| Formula | Space group | System | Theory | Remark | Pair interaction energy E_int (negative values indicate attraction) [eV] |
|---|---|---|---|---|---|
| Sc11Ti2Cu13O26 | P-1 | close pair | DFT-r2SCAN | doubtful: the cells may differ in a second way, such as a distortion that only some of them made, so their differences needn't come from the stated change | -0.604 |